Sc<sub>2</sub>Ru<sub>3</sub>Co (R-3m) was studied in HSE06, where its volume of the unit cell (hexagonal axes) equals 282.7 Å³ and its number of atoms in the cell equals 18. Ti<sub>3</sub>GeC<sub>2</sub> (P6<sub>3</sub>/mmc) was studied in r²SCAN+D3, where its volume of the unit cell (Z = 2) equals 145.0 Å³. K<sub>2</sub>MgBr<sub>4</sub> (I4/mmm) was studied in r²SCAN+rVV10, where its volume of the unit cell equals 444.6 Å³ and its number of formula units Z equals 2. Within rVV10, Au<sub>2</sub>AsPSe<sub>8</sub> (P1) is found to have a volume of the unit cell of 347.8 Å³ and a number of formula units Z of 1. Within r2SCAN, YbLuGa<sub>4</sub> (Pmmn) is found to have a volume of the unit cell (Z = 2) of 233.9 Å³. LaYTc<sub>2</sub>O<sub>10</sub> (P-4m2) was studied in r2SCAN, where its volume of the unit cell (Z = 1) equals 237.6 Å³. In<sub>2</sub>Ga<sub>3</sub>N<sub>5</sub> (R3m) was studied in PET-OMAD-S (machine-learned potential), where its volume of the unit cell (hexagonal axes) equals 390.1 Å³ and its number of formula units Z equals 3. Within PBEsol, Ba<sub>3</sub>Zr<sub>2</sub>NbO<sub>9</sub> (P4/mmm) is found to have a volume of the unit cell (15 atoms) of 213.8 Å³ and a volume per atom of 14.26 Å³. Within r²SCAN+rVV10, MgSO4·5H2O (P-1) is found to have a volume of the unit cell (Z = 2) of 348.6 Å³ and a volume per atom of 8.300 Å³. Ca4NAsTe (Cmcm) was studied in PET-OMAD-S (machine-learned potential), where its volume of the unit cell equals 670.4 Å³ and its number of atoms in the cell equals 28. LaBO<sub>3</sub> (Pnma) was studied in PBEsol, where its volume of the unit cell equals 242.7 Å³ and its number of atoms in the cell equals 20. Within r2SCAN, Al<sub>4</sub>AsSb<sub>3</sub> (R3m) is found to have a volume of the unit cell (hexagonal axes) of 666.6 Å³ and a number of formula units Z of 3.